DFT results

1. LaLu₃O₆ (Pmn2₁): SevenNet-0 (machine-learned potential) unit cell volume 258.5 Å³, number of formula units Z 2
2. c-boron nitride: PW91 unit cell volume 47.52 Å³, number of formula units Z 4, volume per atom 5.940 Å³
3. HfZr₂GeSe₈ (Pmm2): PBE cell volume V (12 atoms) 355.3 Å³, volume per atom 29.61 Å³
4. lautite (CuAsS) (Pnma): PET-MAD-S 1.6 (machine-learned potential) unit cell volume (12 atoms) 232.1 Å³
5. CoIrPt8 (P4/m): PBEsol volume of the conventional unit cell 145.6 Å³, number of formula units Z 1
6. CdZrO₂Se (P4/mmm): LDA conventional cell volume (Z = 1) 88.07 Å³
7. Cu3PtZn (C2/c): HSE06 cell volume (Z = 4) 261.6 Å³
8. KBr₂Cl (Pnma): r²SCAN+rVV10 conventional cell volume 469.8 Å³, number of formula units Z 4
9. Ta₂CoIrGe₂ (Pmc2₁): PBEsol cell volume V 173.5 Å³, number of formula units Z 2
10. PbSnTe₄ (P3m1): r²SCAN+rVV10 unit cell volume 191.5 Å³, number of atoms in the cell 6
11. Sr₂CoScPO₃ (P4/nmm): r2SCAN conventional cell volume 246.1 Å³, number of atoms in the cell 16
12. CuSbTe (Pnma): PBEsol unit-cell volume 332.4 Å³, number of formula units Z 4
13. Cd8S4Se3Te (Pm): PBE conventional cell volume 456.8 Å³, number of formula units Z 1
14. CuSnO₂ (P4mm): LDA volume of the unit cell 59.40 Å³, number of formula units Z 1, volume per atom 14.85 Å³
15. Be₃TeO₆ (R3̄): r2SCAN cell volume (hexagonal axes) 662.4 Å³, number of atoms in the cell 60
16. Al₄CS₄ (Cmc2₁): rMS-RPBEl unit cell volume 730.2 Å³, number of atoms in the cell 36
17. NaEuAg2Cu2Ge4 (C222): r2SCAN volume of the conventional unit cell 380.7 Å³, number of formula units Z 2, volume per atom 19.04 Å³
18. Ta₁₂RhAuSb₂ (Pmm2): SevenNet-l3i5 (machine-learned potential) unit cell volume (16 atoms) 291.9 Å³
19. K₂NbO₃(OH) (P2₁): r2SCAN cell volume (Z = 2) 212.5 Å³
20. Sr₂SbBr (I4₁/amd): HSE06 cell volume V 589.5 Å³, number of formula units Z 4
21. Zr₂Sb (I4/mmm): r²SCAN+rVV10 unit cell volume 269.6 Å³, number of formula units Z 4
22. Mg₂Ir₃Ga (R3̄m): SevenNet-l3i5 (machine-learned potential) unit cell volume (hexagonal axes) 293.7 Å³, number of formula units Z 3
23. CuPt-ordered InGaSb2 (R3m): PBE unit cell volume (hexagonal axes) 399.2 Å³, number of formula units Z 3
24. ordered Cs₀.₄Rb₀.₆F (C2/m): r2SCAN unit cell volume 492.4 Å³, number of atoms in the cell 20